Computed values

| crystal | space group | functional | remark | net spin moment [μ_B/atom] |
|---|---|---|---|---|
| germanium disulphide | P42/nmc, #137 | r2SCAN+D4 | - | 0.00 |
| Ga8Ir3Np3 | C2/m, #12 | r²SCAN | - | 0.00 |
| iron(IV) fluoride | R-3, #148 | r2SCAN+U+rVV10 | - | 0.00 |
| Swarts reagent | Aea2, #41 | r²SCAN | - | 0.00 |
| KSbI4 | C2/m, #12 | HSE06+D3 | - | 0.00 |
| Bi2Ba | P21/m, #11 | r2SCAN+rVV10 | - | 0.00 |
| NdSb4Te4 | P-3m1 | r2SCAN+rVV10 | 4f moments left out | 0.00 |
| MnCuP | P4222 | HSE | - | 0.00 |